Simulation summary

r²SCAN+rVV10 gives Ga2SO2(SO4)2F2 (P1) a cell volume (Z = 1) of 226.1 Å³.
r2SCAN meta-GGA gives Hf18Si19 (P-4m2, #115) a cell volume of 628.3 Å³ and a number of formula units Z of 1.
r²SCAN+rVV10 predicts that MgSnO2 (P4mm, #99) has a cell volume of 69.18 Å³, a number of formula units Z of 1 and a volume per atom of 17.30 Å³.
DFT (PBE) gives Co4InP (P-6m2) a cell volume (Z = 1) of 73.75 Å³ and a volume per atom of 12.29 Å³.
DFT (PBEsol) predicts that ordered Ta0.5Nb0.5Co2 (P-3m1, #164) has a cell volume of 146.8 Å³ and a number of atoms in the cell of 12.
r2SCAN meta-GGA gives Sr2Pt(OH)2S2 (C2/m, #12) a cell volume of 320.0 Å³ and a number of atoms in the cell of 18.
r2SCAN meta-GGA gives BaHfSe3 (P63/mmc, #194) a cell volume (10 atoms) of 285.6 Å³.
r²SCAN+SOC gives Mg3RhAg2 (P4/mmm, #123) a cell volume (6 atoms) of 101.4 Å³.
PET-OMat-S (machine-learned potential) predicts that Sc5PBi4 (Immm, #71) has a cell volume (20 atoms) of 512.5 Å³.
DFT-LDA predicts that Ba4O3 (P-43m) has a cell volume (7 atoms) of 209.2 Å³ and a volume per atom of 29.88 Å³.
HSE06 hybrid DFT gives Bi2ZnTiO6 (P4mm, #99) a cell volume of 135.3 Å³ and a number of atoms in the cell of 10.
RPBE+D3 gives LiCl (P63/mmc, #194) a cell volume of 68.84 Å³ and a number of formula units Z of 2.
PET-MAD-S 1.6 (machine-learned potential) predicts that CaPtSiGe2 (I4mm, #107) has a cell volume of 190.2 Å³ and a number of atoms in the cell of 10.
LAK gives ordered AlAs0.4Sb0.6 (R-3m, #166) a cell volume (hexagonal axes, 30 atoms) of 655.9 Å³ and a volume per atom of 21.86 Å³.
PBE+D3(BJ) gives SnZnO2 (P4mm, #99) a cell volume of 255.4 Å³ and a number of atoms in the cell of 16.
AM05 predicts that delta-WC has a cell volume (2 atoms) of 20.60 Å³.